First-principles data

Li3BrI2 [Imm2] by r2SCAN -> electron effective mass 0.38 m_e
HfPdSi [Pnma, no. 62], -1.5% biaxial strain in the (001) plane by r2SCAN -> theoretical band gap E_g 0.00 eV
Pt dopant on the interfacial Mo site of the MoSi2(110)/Si(111) contact, 1.95×10¹⁴ per cm² by HSE06 (remark: another sort of site lies lower; a nearly equal site gives another shift; the contact is strongly strained; this method puts another site lower; a lone dopant may differ; an idealized interface; the same calculation in r2SCAN failed its lab check) -> energy change on moving the impurity from the main interface site to the Si site in the first atomic layer of MoSi2 -0.44 eV, energy difference ΔE (Mo site in the 2nd MoSi2 atomic plane minus main interfacial site) -0.08 eV, substitutional impurity energy on the molybdenum site in the bulk region of MoSi2, referenced to the principal interface site 1.81 eV
MnPb2 [I4/mcm, no. 140] by HSE06 (remark: without LO-TO splitting) -> ω_max(Γ) 172 cm⁻¹
C7H17NaO10 [P21, no. 4] by r²SCAN+rVV10 -> elastic shear modulus 10.0 GPa, Young's modulus 26.4 GPa, Poisson's ratio σ 0.32, ρ 1.69 g/cm3, bulk modulus 23.9 GPa, A_U 2.8
Tl4Pa3NbO12 [Im-3m, no. 229] by r2SCAN -> mean Tl Bader volume 24.5 Å3, mean Pa Bader volume 15.3 Å3, mean Nb Bader volume 9.4 Å3, mean O Bader volume 13.7 Å3
Cu2Al3 [P-3m1, no. 164] by r2SCAN -> formation energy per atom -0.19 eV/atom
rutile iron difluoride by HSE06 -> theoretical band gap E_g 3.62 eV
CaSn2Se3 [Immm, no. 71] by r²SCAN+SOC (remark: The undoped crystal's own electrons and holes change the coefficient by 10 μV/K or more up to 10¹⁹ per cm³ at 900 K, and the second set's often at heavier doping and lower temperature too. Those values hang on the gap, and on giving electrons and holes the same relaxation time. r2SCAN usually makes a gap too narrow. HSE06 gives these bands a gap of 0.72 eV) -> undoped electrical conductivity over relaxation time along the a axis at 300 K 1.7e-05 ×10¹⁸ per Ω m s, undoped electrical conductivity over relaxation time along the a axis at 600 K 0.013 ×10¹⁸ per Ω m s, undoped electrical conductivity over relaxation time along the a axis at 900 K 0.17 ×10¹⁸ per Ω m s, σ_b/τ (undoped, 300 K) 7.7e-05 ×10¹⁸ per Ω m s, σ_b/τ (undoped, 600 K) 0.052 ×10¹⁸ per Ω m s, σ_b/τ (undoped, 900 K) 0.62 ×10¹⁸ per Ω m s
(101)-oriented δ-germanium disulphide surface, S termination above S and Ge by r²SCAN+rVV10 -> position of filled surface states above the valence band edge 0.47 eV, depth of empty surface states below the conduction band minimum 0.26 eV, half the trace of the surface stress tensor (tensile positive) 0.0 N/m
LaZrFe10 [Pmmm, no. 47] by r2SCAN -> magnetic moment at the La site -0.31 Bohr magnetons, magnetic moment at the Zr site -0.66 Bohr magnetons
SrW5Ge3 [P-1, no. 2] by r2SCAN -> cell volume per atom 19.2 A^3/atom
delta-strontium metasilicate by r²SCAN shifted to the HSE06 gap -> n_∞ 1.64, high-frequency dielectric constant ε_∞ 2.68, 589 nm refractive index 1.65, long-wavelength birefringence 0.007, refractive-index anisotropy at 589 nm 0.007, Abbe's number 70 [experiment: SrSiO3 (monoclinic): refractive index = 1.599 (at 589 nm, smaller of two listed indices)]
YCd2NbO6 [R3, no. 146] by SevenNet-l3i5+D3(BJ) (machine-learned potential) (remark: without LO-TO splitting) -> ω_max(Γ) 724 cm⁻¹
(211)-oriented Ba2Cu3Sn5 surface [Ibam, no. 72] by r2SCAN -> surface energy per unit area 0.65 J/m2
CrCoPt6 [P4mm], +2% biaxial strain in the (001) plane by r2SCAN (remark: doubtful) -> cell length c 7.595 angstrom
Ca2RhIn [Cm, no. 8] by r²SCAN+rVV10 -> elastic constant C44 16.0 GPa, elastic constant C55 21.7 GPa, elastic constant C66 28.5 GPa, elastic constant C15 -2.2 GPa, elastic constant C25 8.2 GPa, elastic constant C35 -1.7 GPa
AuU(PO4)2 [C2/m] by r²SCAN+U -> occupation n_3p per P atom 1.0, occupied P 3p band center relative to the valence band maximum -6.30 eV, occupation n_2p per O atom 4.8, occupied O 2p band center relative to the valence band maximum -4.11 eV
fluorite-type nickel disilicide, +3.6% biaxial strain in the (111) plane, other dimensions held by PBEsol (remark: without LO-TO splitting) -> ω_max(Γ) 305 cm⁻¹
film of tetragonal TaO2(110) on hexagonal MnTe(0001) by r²SCAN+rVV10 (remark: this method failed a lab check: work of separation) -> interfacial work of separation 1.33 J/m2
Ti24Ge5N21 [R3m, no. 160] by r2SCAN -> equilibrium crystal shape (ECS) elongation 1, particle flatness (Wulff model) 10.60, largest {hkl} Wulff area fraction 85 %, ⟨γ⟩_Wulff 0.53 J/m2, ECS sphericity 0.42
CoIr2 [P-3m1] by r2SCAN -> DOS at E_F with SOC 1.11 per eV per atom, cohesive energy including spin-orbit coupling 5.77 eV/atom
NiCr3(SO4)6 [R3], (10-11) surface, ending in O over CrO by r2SCAN -> vacuum work function 7.19 eV
ordered Ga0.5Al0.5Cl2 [Pnna, no. 52] by r²SCAN+rVV10 -> cell volume per atom 26.2 A^3/atom